- LiCe3Se4 [Pm-3m, No. 221]: r2SCAN+rVV10 volume of the unit cell 211.6 Å³, number of atoms in the cell 8, volume per atom 26.45 Å³
- Co2MnSe4 [Fd-3m, No. 227]: r2SCAN+rVV10 unit cell volume 1040 Å³, number of formula units Z 8